Simulation summary

Compound, Symmetry, Functional, Remark, Magnetic moment per formula unit [μB]
FeIrMnGa, F-43m, DFT-r2SCAN, other calculations of this phase find no net moment, 6.99
LiCoNbO4, P2_12_12_1, r²SCAN+U, the magnetic order is undecided, 0.00
CoRuZnSn, F-43m, DFT-r2SCAN, -, 0.00
Rb2Ag2SiTe4, P2/c, r²SCAN+rVV10, -, 0.00
BaHgSe2, I4/mcm, r²SCAN+rVV10, -, 0.00
BiWO4, P2/c, r²SCAN+U, -, 0.00
MnCrTe2Br, Pnma, r²SCAN+rVV10, -, 8.0
Li5Cu2O7(O2)3, P1, DFT-PBE, -, 0.92
Ca3PbSe4, Pm-3m, DFT-r2SCAN, -, 0.00
Ba2Ag2O5, Pna2_1, r²SCAN+U+rVV10, -, 0.00
Pb2FeTaO6, P4/mmm, rMS-RPBEl, not the ground state, 4.72
Fe2CoNi, P4/mmm, DFT (LDA), -, 7.94